Computed values

The (001) face of Sr3Ga2O6 (I4/mmm) was studied in DFT (r2SCAN) (remark: on (001), with the saddle 0.64 eV below the gas), where its barrier to splitting gaseous H2O in the try's functional equals 0.00 eV.